Computed values

With r2SCAN, we obtain for a (111) slab of palladium uranium sulfide PdU₂S₄ (Fdd2) (top layer half a plane of U, then S, from the bulk band edges) a surface electron affinity of 4.05 eV.
Calculations on CdAlSbSe (R3m) with HSE06 yield a calculated smallest direct gap of 1.232 eV.
Calculations on Co9Se8 (Fm-3m) with r2SCAN yield a states at the Fermi level of 0.53 per eV per atom.
Calculations on the magnesium gallium germanide MgGaGe (R3̄m) with HSE06 yield a calculated band gap of 0.00 eV.